Simulation summary

When CdMg$_{2}$O$_{3}$ (P$\bar{3}$m1) (at a pressure of 4 GPa) is calculated with DFT-r2SCAN, the relative volume change is -2.351 %.
We ran DFT-r2SCAN on MoNi5 (P-62m) (at 20 GPa) and found that its relative volume change is -6.739 %.
We ran DFT-PBEsol on Ni$_{9}$ScY$_{2}$ (R$\bar{3}$m) (at a pressure of 4.5 GPa) and found that its relative volume change is -2.724 %.
When Hf$_{2}$N$_{2}$S (P$\bar{3}$m1) (at a pressure of 6 GPa) is calculated with DFT-r2SCAN, the relative volume change is -3.054 %.